DFT-PBEsol gives Zn$_{5}$CdS$_{4}$Te$_{2}$ [Cm, #8] an incompressibility of 64 GPa.
DFT-r2SCAN gives InCr$_{5}$S$_{8}$ [P1, #1] an incompressibility of 60 GPa.
DFT-r2SCAN predicts that CuInGeS$_{4}$ [I$\bar{4}$, #82] has an incompressibility of 44 GPa.
r²SCAN+rVV10 gives NiV$_{2}$Se$_{4}$S$_{2}$ [C2/m, #12] an incompressibility of 45 GPa.
DFT-PBEsol gives ordered Cd$_{0.75}$Zn$_{0.25}$S$_{0.75}$Se$_{0.25}$ [P4/mmm, #123] an incompressibility of 83 GPa.
DFT-r2SCAN gives WFe$_{4}$Ni [F$\bar{4}$3m, #216] an incompressibility of 154 GPa.
DFT-r2SCAN gives La2NiAuN [P4/mmm] an incompressibility of 102 GPa.
r²SCAN+rVV10 gives Sb$_{2}$(PO$_{4}$)$_{2}$(P$_{2}$O$_{7}$) [P$\bar{3}$, #147] an incompressibility of 56 GPa.
DFT-r2SCAN predicts that AgIn$_{5}$Hf$_{2}$(BO$_{3}$)$_{8}$ [P6$_{3}$/m, #176] has an incompressibility of 141 GPa.
DFT-r2SCAN predicts that Ta$_{5}$VPtSb [Pmm2, #25] has an incompressibility of 208 GPa.
DFT-r2SCAN gives Sc$_{2}$BiTe [P6$_{3}$/mmc, #194] an incompressibility of 63 GPa.
DFT-r2SCAN gives Ca3AlAs3 [Pnma] an incompressibility of 50 GPa.